DFT results

formula, symmetry, theory, r2SCAN band gap without spin-orbit coupling [eV]
ScLi2RbBr6, R-3, r2SCAN meta-GGA, 3.68
BaZn3In2O7, P63mc, r2SCAN meta-GGA, 1.55
K6O2IBr, P4/mmm, r2SCAN meta-GGA, 1.52
InCuNa2F8, P-1, r2SCAN meta-GGA, 1.43
C8H8N2O2, P-1, r2SCAN meta-GGA, 3.09
C19H11N3, P-1, r2SCAN meta-GGA, 1.89
Rb2B2P2S9, Pmn2_1, r2SCAN meta-GGA, 2.79
Na2YSbSe4, P2/m, r2SCAN meta-GGA, 1.48
STAS (TaAl3Sr3Si2O14), -, r2SCAN meta-GGA, 5.29
PH4Cl, P4/nmm, r2SCAN meta-GGA, 5.00
TiMgBi2O6, P2_1/c, r2SCAN meta-GGA, 2.55
TaAgBaSe4, P2_1/m, r2SCAN meta-GGA, 1.93